At the r²SCAN level, Ac1 Cs3 F7 (space group Cm, monoclinic) shows a net spin magnetic moment including spin–orbit interaction of 1.00 μB per formula unit.